Computed values

* K3ZnGa8 (space group No. 119): PBEsol volume 23.2 Å³/atom
* 3R-MoSe2 (space group R3m), sheet, 3 layers: MACE-MPA-0+D3(BJ) (machine-learned potential) cleavage energy 0.52 J/m2
* In2GaN3 (space group Immm): r²SCAN volume 11.6 Å³/atom
* La3NiSi3 (space group No. 44): r²SCAN mass density 5.64 g/cm³, atomisation energy per atom 5.12 eV per atom